Computed values

Task: estimate the DFT-r2SCAN result for InAsO₄ (space group Pbcn).
Answer: magnetic moment 0.00 μB per formula unit

Q: What does DFT-r2SCAN give for Sr₂MnO₄ (space group I4/mmm) (remark: not the ground state)?
A: The magnetic moment is 3.01 μB/formula unit.

Task: estimate the HSE06+D3 result for Ba₂FeS₄ (space group Pnma).
Answer: total spin moment per formula unit 0.00 μB

Task: estimate the AM05 result for Pt₃Fe₄ (space group R3) (remark: another spin order may be lower).
Answer: magnetic moment 12.28 μB per formula unit

Q: What does DFT-r2SCAN give for NaPd₃TlPb₄ (space group P6/mmm)?
A: The total spin moment per formula unit is 0.00 μB.

Q: What does DFT-PBE give for Sc₃ZrAl₂Si₄ (space group Amm2)?
A: The total magnetic moment is 0.00 μB per formula unit.

Task: estimate the DFT-r2SCAN result for Ba₃PdAs₂ (space group Pnma).
Answer: total spin moment 0.00 μB/formula unit

Q: What does DFT-r2SCAN give for Ca₃La₃Au₈ (space group R3)?
A: The magnetic moment is 0.00 μB per formula unit.

Task: estimate the DFT-r2SCAN result for CrOBr (space group Pmmn) (remark: the magnetic order is undecided).
Answer: magnetic moment 3.0 μB/formula unit

Task: estimate the DFT-r2SCAN result for ZrCuSb (space group P6₃/mmc).
Answer: magnetic moment per formula unit 0.00 μB

Q: What does r2SCAN+rVV10 give for BaInGeH (space group R-3m)?
A: The magnetic moment is 0.00 μB per formula unit.

Q: What does PBEsol+SOC give for Co₄PdNi (space group P-6m2) (remark: another spin order may be lower)?
A: The net magnetic moment is 7.67 μB per formula unit.

Task: estimate the DFT-PBEsol result for TiRuAl₂ (space group Fm-3m).
Answer: net moment per formula unit 0.42 μB

Q: What does DFT-PBEsol give for V5TaSiC3 (space group P3m1) (remark: another spin order may be lower)?
A: The total moment μ_tot is 0.78 μB per formula unit.

Task: estimate the WC result for LaY₅Mo₂O₁₂ (space group P1) (remark: another spin order may be lower).
Answer: magnetic moment 6.0 μB/formula unit

Task: estimate the r2SCAN+rVV10 result for Pd8Te (space group I4/mmm).
Answer: magnetic moment 0.00 μB/formula unit

Task: estimate the r2SCAN+U result for CuNi(SeO3)2 (space group P21/c).
Answer: total moment μ_tot 1.0 μB per formula unit

Task: estimate the DFT-r2SCAN result for MnAu₄ (space group I4/mmm).
Answer: total magnetic moment 0.00 μB/formula unit

Task: estimate the r2SCAN+rVV10 result for ZrNbMoO₆(AsO₄) (space group P4₂).
Answer: magnetic moment 0.00 μB/formula unit

Task: estimate the r2SCAN+U result for BiFe₁₂O₁₉ (space group Ama2) (remark: the magnetic order is undecided).
Answer: magnetic moment 21.00 μB/formula unit

Q: What does DFT-r2SCAN give for La₃HfN₄ (space group Pmn2₁)?
A: The magnetic moment is 0.8 μB per formula unit.

Task: estimate the DFT-r2SCAN result for Ti₂TaC₃ (space group C2/m).
Answer: magnetic moment per formula unit 0.00 μB

Task: estimate the DFT-r2SCAN result for NaLiNb₂N₄ (space group R-3m).
Answer: total magnetic moment 0.00 μB per formula unit

Q: What does r2SCAN+rVV10 give for CuCdAlS₃ (space group C222₁)?
A: The magnetic moment per formula unit is 0.00 μB.